Simulation summary

## rhombohedral Rb$_{2}$Sn$_{2}$O$_{3}$ [R$\bar{3}$m]
HSE06+D3 results
total spin moment: 0.00 μB/formula unit

## orthorhombic TaNiGa [Cmcm]
r²SCAN results
total spin moment: 0.84 μB/formula unit